Computed values

Task: estimate the DFT-r2SCAN result for a (101) slab of praseodymium nickel rhodium arsenide (PrNiRhAs2) (space group No. 129).
Answer: surface energy per unit area 1.1 J/m^2

Q: What does DFT-r2SCAN give for an intermetallic MoRu6Al5(100) slab (space group No. 71) (MoRu6Al5-terminated, with MoRu6Al5 beneath)?
A: The surface energy per unit area is 2.5 J/m^2.

Task: estimate the DFT-PBEsol result for a Cr2Ag2SbS6(010) slab (space group No. 12) (5.4 Å film).
Answer: surface energy per unit area 0.6 J/m^2

Q: What does DFT-r2SCAN give for an intermetallic Sr2RhGa6(10-10) slab (space group No. 164) (10.4 Å film) (remark: doubtful: it includes the strain energy of another functional's geometry)?
A: The surface energy per unit area is 0.6 J/m^2.

Q: What does DFT-r2SCAN give for a hexagonal Fe3Ge(10-10) slab?
A: The surface energy per unit area is 1.5 J/m^2.

Task: estimate the DFT-r2SCAN result for the (110) surface of Mn3Pd5 (space group Cmmm).
Answer: surface energy per unit area 1.8 J/m^2

Q: What does r2SCAN+rVV10 give for a C15 CsBi2(210) slab?
A: The surface energy per unit area is 0.3 J/m^2.

Q: What does DFT-r2SCAN give for an intermetallic Zr2NiGa3(31-1) slab (space group No. 8) (no spin)?
A: The surface energy per unit area is 1.7 J/m^2.

Q: What does DFT-r2SCAN give for an intermetallic SrLaGa4(0001) slab (space group No. 191) (terminated by a half-occupied layer of Sr, with 2 Ga beneath)?
A: The surface energy per unit area is 1.1 J/m^2.

Task: estimate the DFT-r2SCAN result for the (10-10) surface of Pt3Tl2 (space group P63/mmc).
Answer: surface energy per unit area 0.9 J/m^2

Q: What does DFT-r2SCAN give for the (001) surface of Ca6La6NiGe11 (space group P21/m)?
A: The surface energy per unit area is 0.6 J/m^2.

Q: What does DFT-r2SCAN give for the (001) surface of Nb3Os2Ir3 (space group P42/n)?
A: The surface energy per unit area is 2.9 J/m^2.

Q: What does DFT-r2SCAN give for a (0001) slab of cobalt silicide (Co3Si) (space group No. 194) (Co3Si-terminated, with Co3Si beneath)?
A: The surface energy per unit area is 1.7 J/m^2.

Q: What does r2SCAN+rVV10 give for a (310) slab of lanthanum zinc oxide (La5Zn2O2) (space group No. 46)?
A: The surface energy per unit area is 1.0 J/m^2.

Q: What does r2SCAN+rVV10 give for the (1-10) surface of C20H26O16Zn2 (space group P-1) (ending in O (out of ZnC3HO2) over H, C, O, ZnC3HO (out of ZnC3HO2) and CO)?
A: The surface energy per unit area is 0.3 J/m^2.

Q: What does DFT-r2SCAN give for a Ca3LaCr2Ti2O12(-111) slab (space group No. 1)?
A: The surface energy per unit area is 1.3 J/m^2.

Q: What does DFT-r2SCAN give for a (01-18) slab of hafnium nitride (Hf4N3) (space group No. 166)?
A: The surface energy per unit area is 1.7 J/m^2.

Q: What does DFT-r2SCAN give for an intermetallic V2Mo13(-211) slab (space group No. 2)?
A: The surface energy per unit area is 3.1 J/m^2.

Task: estimate the r2SCAN+rVV10 result for a (0001) slab of indium titanium selenide (InTi3Se6) (space group No. 164).
Answer: surface energy per unit area 0.2 J/m^2

Q: What does DFT (LDA) give for a (11-20) slab of zirconium nitride (Zr3N2) (space group No. 160) (9.6 Å film) (remark: doubtful: it includes the strain energy of another functional's geometry)?
A: The surface energy per unit area is 2.4 J/m^2.

Task: estimate the EAM (force field) result for an intermetallic Au3Cu(001) slab (space group No. 59) (9.8 Å film).
Answer: surface energy per unit area 1.1 J/m^2

Task: estimate the DFT-r2SCAN result for a FeTi2(PO4)3(01-12) slab (space group No. 167) (terminated by a half-occupied layer of Fe, with O beneath).
Answer: surface energy per unit area 0.7 J/m^2

Task: estimate the DFT-PBEsol result for an intermetallic Mn3Sn(10-10) slab (space group No. 194) (9.3 Å film) (remark: doubtful).
Answer: surface energy per unit area 1.3 J/m^2

Task: estimate the r2SCAN+D3(BJ) result for a Ga2BAs3(100) slab (space group No. 119) (9.4 Å film).
Answer: surface energy per unit area 0.9 J/m^2

Task: estimate the DFT-HSE06 result for an intermetallic FeAl5(001) slab (space group No. 51) (6.9 Å film) (remark: doubtful: it includes the strain energy of another functional's geometry).
Answer: surface energy per unit area 1.3 J/m^2

Q: What does r2SCAN+rVV10 give for a (100) slab of silver cadmium gallium telluride (AgCdGaTe3) (space group No. 8) (remark: may be polar)?
A: The surface energy per unit area is 0.4 J/m^2.

Q: What does optPBE-vdW give for a (010) slab of francium rubidium bromide (Fr4RbBr5) (space group No. 71) (10.9 Å film) (remark: doubtful: it includes the strain energy of another functional's geometry)?
A: The surface energy per unit area is 0.2 J/m^2.

Q: What does DFT-r2SCAN give for an intermetallic Mg2InGa2(210) slab (space group No. 127) (terminated by a half-occupied layer of In, with Ga beneath)?
A: The surface energy per unit area is 0.6 J/m^2.

Q: What does DFT-HSE06 give for the (001) surface of Fe2GeO5 (space group Cmcm) (14.2 Å film) (remark: doubtful: it includes the strain energy of another functional's geometry)?
A: The surface energy per unit area is 1.5 J/m^2.

Task: estimate the DFT-r2SCAN result for a (100) slab of calcium titanium fluoride (CaTiF5) (space group No. 15).
Answer: surface energy per unit area 0.5 J/m^2

Task: estimate the r2SCAN+rVV10 result for the (110) surface of La5SbTe4 (space group I4/mmm).
Answer: surface energy per unit area 0.6 J/m^2

Task: estimate the r2SCAN+U result for the (11-21) surface of Ba2MnF6 (space group P-3m1) (remark: perhaps lowered by a distortion).
Answer: surface energy per unit area 0.5 J/m^2